Calculated properties

According to rVV10, a nanosheet of HfS3TeZr (Cm) (1-layer slab) has an energy of cleavage of 0.35 J m⁻². According to PBE+D3(BJ), a nanosheet of As2Br2HfTi (Pm) (1-layer slab) has an energy of cleavage of 0.42 J m⁻². According to PBE+D3(BJ), a nanosheet of MoSe3TeW (Pmc2_1) (1-layer slab) has an energy of cleavage of 0.57 J m⁻². At the rVV10 level, a nanosheet of CdI2-type HfS2 (N = 2 layers) shows an energy of cleavage of 0.40 J m⁻². According to LDA, a nanosheet of Sb2SnTe4 (R-3m) (N = 2 layers) has an energy of cleavage of 0.29 J m⁻². According to r2SCAN+D3(BJ), a sheet of SiSSe (P3m1) (3 layers) has an energy of cleavage of 0.35 J m⁻². According to rev-vdW-DF2, a nanosheet of HfSeTe (P3m1) (1-layer slab) has an energy of cleavage of 0.36 J m⁻². According to PBE+D3(BJ), a nanosheet of STeW (P6_3mc) (N = 3 layers) has an energy of cleavage of 0.87 J m⁻². At the revPBE+D3 level, a sheet of Sb2Te3 (R-3m) (2 layers) shows an energy of cleavage of 0.44 J m⁻². According to LDA, a sheet of SnO2 (P63mc) (3 layers) has an energy of cleavage of 0.32 J m⁻². At the r2SCAN+D3(BJ) level, a nanosheet of Hf3S5Se (R3) (N = 2 layers) shows an energy of cleavage of 0.34 J m⁻². At the rev-vdW-DF2 level, a nanosheet of ordered GeTe0.5Se0.5 (Pmc2_1) (N = 3 layers) (remark: doubtful) shows an energy of cleavage of 0.45 J m⁻².